First-principles data

Within r²SCAN+rVV10 with HSE06 band edges, a Se monovacancy (V_Se) in cubic K4GeSe4 in P-43n, no. 218 (Wyckoff site 24i, x = 0.1, y = 0.35, z = 0.61) (remark: further charges may be stable) is found to have a ZPL position for electron capture by a center of charge +1 of 2.11 eV, a relaxation energy for electron capture in charge state +1 of 0.81 eV, a mean phonon energy Eph for capture of an electron by the +1 charge state of 24 meV, a S (Huang–Rhys, lower bound) for e⁻ capture at q = +1 of 33.6, a classical activation energy for non-radiative electron capture by a centre of charge +1 of 0.52 eV and a photoluminescence peak energy for radiative recombination of a conduction-band electron with the defect in charge state +1 of 1.30 eV.
Within r²SCAN+rVV10 shifted to the HSE06 gap, C7H8ClNO in P21/c is found to have a n(0) of 1.76, an ε_inf of 3.09, a real part of the complex refractive index at 589 nm of 1.81, an optical birefringence (λ → ∞) of 0.290, a birefringence at 589 nm of 0.316 and an Abbe number of 19.